We ran HSE12s+SOC on cubic SrYAl4 (F-43m) ((110) biaxial strain, ε = +0.5%) and found that its theoretical band gap is 0.00 eV.
When tetragonal MgMnSn (P4/nmm) is calculated with GGA-PBEsol, the lowest optical phonon at the zone centre (negative if imaginary) is 86.27 cm⁻¹.
When triclinic C14H16N8O4Pt (P-1) is calculated with r2SCAN+rVV10, the cohesive energy with spin-orbit coupling is 4.79 eV/atom.
When a (101) slab of orthorhombic Y6Co2Ga (Immm) (a half-occupied layer of Ga termination above YCo) is calculated with r²SCAN, the tensile surface stress averaged over directions is 0.5 N/m.